First-principles data

According to r²SCAN+rVV10, Ba2Se3 (I41md, #109) has an electron eff. mass (ab plane) of 0.36 m_e and a me*[001] of 42 m_e.
At the r²SCAN+rVV10 level, Cu (001) on top of monazite-type LaPO4 (010) shows an interfacial separation of 1.83 Å.
At the HSE06 level, Ru2CuRbO8 (R-3, #148) shows a magnitude of the largest Cu magnetic moment within atomic spheres of 0.80 μ_B, a magnitude of the largest Ru magnetic moment within atomic spheres of 0.66 μ_B and a magnitude of the largest O magnetic moment within atomic spheres of 0.14 μ_B.
At the r²SCAN+U+rVV10 level, V4Ti2O9 (C2/c, #15) shows a ΔEf of -2.77 eV per atom.